Cu$_{2}$CdGeO$_{4}$ (P2/m, No. 10) by HSE06+D3 -> unit cell volume (8 atoms) 96.00 Å³
MgCd$_{2}$S$_{2}$Se (Imm2, No. 44) by PBEsol+D3(BJ) -> unit cell volume 292.9 Å³, number of atoms in the cell 12
V2NiPt2Pd (Pmm2) by HSE06 hybrid DFT -> unit cell volume (Z = 1) 80.54 Å³
FeB-type HfSi (Pnma, No. 62) by r2SCAN meta-GGA -> unit cell volume (Z = 4) 135.1 Å³
Ti (P6/mmm) by GFN1-xTB (tight binding) -> volume of the conventional unit cell 54.64 Å³, number of atoms in the cell 3
Pd$_{2}$S (P$\bar{4}$2$_{1}$c, No. 114) by r2SCAN+rVV10 -> unit cell volume (30 atoms) 498.9 Å³, volume per atom 16.63 Å³
Sc$_{6}$Ir$_{3}$RhCu$_{2}$ (Cm, No. 8) by SevenNet-0 (machine-learned potential) -> unit cell volume 411.0 Å³, number of atoms in the cell 24, volume per atom 17.12 Å³
Cu3Au-type PdAu$_{3}$ by AM05 -> unit cell volume 65.04 Å³, number of formula units Z 1